Computed values

Task: estimate the r2SCAN result for rhombohedral K7Th6F31 (R3).
Answer: volumetric mass density 5.26 g/cc, formation energy with respect to competing phases -5 meV atom⁻¹ and cohesive energy 5.64 eV per atom